Computed values

Q: What does DFT-r2SCAN give for As2CdLa2MnO2 (P-4m2)?
A: The net moment is 0.0 μB/atom.